Calculated properties

Q: What does DFT-r2SCAN give for antimony-121 Mössbauer spectra of monoclinic YYb2SbO6 (P2_1/c)?
A: The isomer shift against InSb (Sb) is 5.35 mm/s, the quadrupole coupling (Sb) is 1.03 mm/s, the field gradient Vzz (Sb) is -2.35 ×10²¹ V/m² and the field gradient's asymmetry (Sb) is 0.88.

Q: What does DFT-r2SCAN give for antimony-121 Mössbauer spectra of cubic Cu3Ho3Sb4 (I-43d)?
A: The isomer shift against InSb (Sb) is 1.25 mm/s, the quadrupole coupling (Sb) is 7.29 mm/s, the field gradient Vzz (Sb) is -16.6 ×10²¹ V/m² and the field gradient's asymmetry (Sb) is 0.00.

Task: estimate the DFT-r2SCAN result for antimony-121 Mössbauer spectra of hexagonal PtNdSb (P6_3mc).
Answer: isomer shift against InSb (Sb) 2.02 mm/s, quadrupole coupling (Sb) 2.49 mm/s, field gradient Vzz (Sb) -5.68 ×10²¹ V/m² and field gradient's asymmetry (Sb) 0.00

Task: estimate the DFT-r2SCAN result for antimony-121 Mössbauer spectra of tetragonal ZnPd6Sb (P4/mmm).
Answer: isomer shift against InSb (Sb) 0.46 mm/s, quadrupole coupling (Sb) -0.36 mm/s, field gradient Vzz (Sb) 0.82 ×10²¹ V/m² and field gradient's asymmetry (Sb) 0.00

Q: What does r2SCAN+rVV10 give for antimony-121 Mössbauer spectra of orthorhombic Na8Sb2Po (Immm)?
A: The isomer shift against InSb (Sb) is 1.27 mm/s, the quadrupole coupling (Sb) is 2.25 mm/s, the field gradient Vzz (Sb) is -5.13 ×10²¹ V/m² and the field gradient's asymmetry (Sb) is 0.37.

Task: estimate the r2SCAN+rVV10 result for antimony-121 Mössbauer spectra of cubic Rh4BaSb12 (Im-3).
Answer: isomer shift against InSb (Sb) -0.70 mm/s, quadrupole coupling (Sb) 5.77 mm/s, field gradient Vzz (Sb) -13.2 ×10²¹ V/m² and field gradient's asymmetry (Sb) 0.46

Q: What does r2SCAN+rVV10 give for the 121Sb Mössbauer spectrum of Na4BiSb3Te8 (R-3m)?
A: The isomer shift against InSb (Sb) is -7.22 mm/s, the quadrupole coupling (Sb) is -0.62 mm/s, the field gradient Vzz (Sb) is 1.42 ×10²¹ V/m² and the field gradient's asymmetry (Sb) is 0.26.

Task: estimate the r2SCAN+rVV10 result for antimony-121 Mössbauer spectra of orthorhombic Fr2SiSb2 (Ibam).
Answer: isomer shift against InSb (Sb) 0.07 mm/s, quadrupole coupling (Sb) 13.78 mm/s, field gradient Vzz (Sb) -31.4 ×10²¹ V/m² and field gradient's asymmetry (Sb) 0.84

Q: What does DFT-r2SCAN give for the 121Sb Mössbauer spectrum of MnPd4Sb (C2/m)?
A: The isomer shift against InSb (Sb) is 1.38 mm/s, the quadrupole coupling (Sb) is 1.68 mm/s, the field gradient Vzz (Sb) is -3.82 ×10²¹ V/m² and the field gradient's asymmetry (Sb) is 0.48.

Task: estimate the r2SCAN+rVV10 result for antimony-121 Mössbauer spectra of orthorhombic BiBa2Sb (Amm2).
Answer: isomer shift against InSb (Sb) 0.35 mm/s, quadrupole coupling (Sb) -19.63 mm/s, field gradient Vzz (Sb) 44.8 ×10²¹ V/m² and field gradient's asymmetry (Sb) 0.02

Q: What does r2SCAN+rVV10 give for antimony-121 Mössbauer spectra of tetragonal AlSr4Sb4 (P4_2/nmc)?
A: The isomer shift against InSb (Sb) is 0.94 mm/s, the quadrupole coupling (Sb) is -6.10 mm/s, the field gradient Vzz (Sb) is 13.9 ×10²¹ V/m² and the field gradient's asymmetry (Sb) is 0.34.

Q: What does DFT-r2SCAN give for antimony-121 Mössbauer spectra of tetragonal MgSc2CSb (P4/mmm)?
A: The isomer shift against InSb (Sb) is 1.74 mm/s, the quadrupole coupling (Sb) is 2.31 mm/s, the field gradient Vzz (Sb) is -5.27 ×10²¹ V/m² and the field gradient's asymmetry (Sb) is 0.00.

Task: estimate the r2SCAN+rVV10 result for antimony-121 Mössbauer spectra of monoclinic SbS6IF6 (P2/c).
Answer: isomer shift against InSb (Sb) 9.91 mm/s, quadrupole coupling (Sb) 0.60 mm/s, field gradient Vzz (Sb) -1.37 ×10²¹ V/m² and field gradient's asymmetry (Sb) 0.67

Task: estimate the r2SCAN+rVV10 result for antimony-121 Mössbauer spectra of indium(III) antimonide.
Answer: isomer shift against InSb (Sb) 0.47 mm/s and quadrupole coupling (Sb) 0.00 mm/s

Q: What does DFT-r2SCAN give for antimony-121 Mössbauer spectra of orthorhombic GaSc4SbN (Cmcm)?
A: The isomer shift against InSb (Sb) is 1.79 mm/s, the quadrupole coupling (Sb) is 2.27 mm/s, the field gradient Vzz (Sb) is -5.19 ×10²¹ V/m² and the field gradient's asymmetry (Sb) is 0.23.

Q: What does r2SCAN+rVV10 give for antimony-121 Mössbauer spectra of orthorhombic BaSb2Se4 (Cmcm)?
A: The isomer shift against InSb (Sb) is -7.50 mm/s, the quadrupole coupling (Sb) is 2.34 mm/s, the field gradient Vzz (Sb) is -5.35 ×10²¹ V/m² and the field gradient's asymmetry (Sb) is 0.34.

Task: estimate the r2SCAN+rVV10 result for antimony-121 Mössbauer spectra of monoclinic CsGeSbTe3 (P2_1/m).
Answer: isomer shift against InSb (Sb) -6.99 mm/s, quadrupole coupling (Sb) -1.00 mm/s, field gradient Vzz (Sb) 2.27 ×10²¹ V/m² and field gradient's asymmetry (Sb) 0.84

Q: What does DFT-r2SCAN give for the 121Sb Mössbauer spectrum of La3BeSbS7 (P63)?
A: The isomer shift against InSb (Sb) is -6.57 mm/s, the quadrupole coupling (Sb) is 4.89 mm/s, the field gradient Vzz (Sb) is -11.2 ×10²¹ V/m² and the field gradient's asymmetry (Sb) is 0.00.

Q: What does r2SCAN+rVV10 give for antimony-121 Mössbauer spectra of hexagonal ordered KZnSb0.5As0.5 (P-6m2)?
A: The isomer shift against InSb (Sb) is 1.58 mm/s, the quadrupole coupling (Sb) is 1.79 mm/s, the field gradient Vzz (Sb) is -4.07 ×10²¹ V/m² and the field gradient's asymmetry (Sb) is 0.00.

Q: What does r2SCAN+rVV10 give for the 121Sb Mössbauer spectrum of K2NaSbCl6 (P21/c)?
A: The isomer shift against InSb (Sb) is -10.90 mm/s, the quadrupole coupling (Sb) is 0.40 mm/s, the field gradient Vzz (Sb) is -0.91 ×10²¹ V/m² and the field gradient's asymmetry (Sb) is 0.94.